Calculated properties

Compound  Space group  Functional  Remark  Result  observed
manganotapiolite (MnTa2O6)  -  r2SCAN+U  -  Curie Weiss temperature -18 K  MnTa2O6 (Pbcn): Curie-Weiss temperature = -22 K (ceramic, Curie-Weiss fit 90-300 K)
Hf2Cr3Si  #166  r²SCAN  The state that began with all its spins parallel has lost its moments, and lies 4.5 meV per spin above this order in r2SCAN, which is far less than parallel spins do in the model. So its spins don't follow the model, and none of these values can be relied on  Curie Weiss temperature -580 K  -
Ni2PtCu5  #139  r²SCAN  -  Curie Weiss temperature 58 K  -
Gd2CoPo2O6(SO4)2  #2  r2SCAN+U  -  Curie Weiss temperature -1.7 K  -
CaCuP2O7  P21/c  r2SCAN+U  -  Curie Weiss temperature -0.54 K  -
Ti2TeS2  #11  r²SCAN  -  Curie Weiss temperature 333 K  -
Sr2BiFeO6  I4/m  r²SCAN  -  Curie Weiss temperature -510 K  -
CoRhTe4  P21/c  r²SCAN  -  Curie Weiss temperature 265 K  -
V2CoSi  #40  r²SCAN  -  Curie Weiss temperature 117 K  -
K2ReF8  #62  r²SCAN  -  Curie Weiss temperature -1.4 K  -
Ir2VIn  #123  r²SCAN  With all its spins parallel, the crystal lies 2.3 meV per spin above this order in r2SCAN, which is far more than in the model. So its spins don't follow the model, and none of these values can be relied on  Curie Weiss temperature 294 K  -
Ag2CuP2O7  #15  r2SCAN+U  -  Curie Weiss temperature -20 K  -
MgZn2V3O8  #12  r2SCAN+U  -  Curie Weiss temperature -39 K  -
Na2BaMn(PO4)2  #164  r2SCAN+U  -  Curie Weiss temperature -13 K  -
Gd3BiSn4O14  #166  r²SCAN  -  Curie Weiss temperature -9.7 K  -
Ti2CrPtN  P4/mmm  r²SCAN  With all its spins parallel, the crystal lies 67 meV per spin above this order in r2SCAN, which is far less than in the model. So its spins don't follow the model, and none of these values can be relied on  Curie Weiss temperature -518 K  -
Ca3VI8  #166  r2SCAN+U+rVV10  -  Curie Weiss temperature -3.9 K  -
double perovskite Sr2YReO6  -  r²SCAN  -  Curie Weiss temperature -8.0 K  -
SrMnGe  #129  r²SCAN  -  Curie Weiss temperature -1440 K  -
NaMo3O4(PO4)3  #2  r2SCAN+U  -  Curie Weiss temperature -13 K  -
C12H18MnO14S2  #2  r2SCAN+U+rVV10  -  Curie Weiss temperature -0.11 K  -
stannite-type Cu2FeGeSe4  -  r²SCAN  -  Curie Weiss temperature -118 K  -
CaBiRuO6  #163  r²SCAN  -  Curie Weiss temperature -396 K  -
Mn5Si3O12  #88  r2SCAN+U  -  Curie Weiss temperature 31 K  -
FeRhSe4  #14  r²SCAN  -  Curie Weiss temperature 210 K; magnon bandwidth 137 meV  -
Ba2PdTeO6  C2/m  r²SCAN  -  Curie Weiss temperature -71 K  -
MnPtSnO6  P42nm  r2SCAN+U  -  Curie Weiss temperature -21 K  -
FeAsO4  #181  r2SCAN+U  -  Curie Weiss temperature -154 K  -
BaSrRhO3  #12  r²SCAN  -  Curie Weiss temperature 360 K  -
CrCl3  #12  r2SCAN+U+rVV10  -  Curie Weiss temperature 60 K  CrCl3 (phase not stated): Curie-Weiss temperature = 32.5 K (magnetic susceptibility)
SrMo3(BO3)4  #1  r2SCAN+U  -  Curie Weiss temperature -29 K  -
MnCrF4  P21/c  r2SCAN+U  -  Curie Weiss temperature -7.8 K  -